{"compound": "double perovskite Sr2MnReO6(010) slab", "system": "outermost layer O, subsurface O", "method": "DFT (r2SCAN)", "work function Φ [eV]": 4.02}